Simulation summary

| crystal | symmetry | case | theory | remark | highest power factor over relaxation time (300 K) [×10¹⁰ W/(m K² s)] | highest power factor over relaxation time (600 K) [×10¹⁰ W/(m K² s)] | highest power factor over relaxation time (900 K) [×10¹⁰ W/(m K² s)] |
|---|---|---|---|---|---|---|---|
| Ba2BiVO6 | #36 | electron transport | HSE06+SOC | - | 10 | 17 | 20 |
| Ti2Sn | #194 | electron transport | r²SCAN+SOC | The undoped crystal's own electrons and holes change the coefficient by 10 μV/K or more up to 10²¹ per cm³ at 300 K, up to 10²¹ at 600 K and up to 10²¹ at 900 K, and the second set's often at heavier doping and lower temperature too. Those values, of which some even have their sign reversed, hang on the overlap, and on giving electrons and holes the same relaxation time. HSE06 gives these bands no gap | 19 | 14 | 3.5 |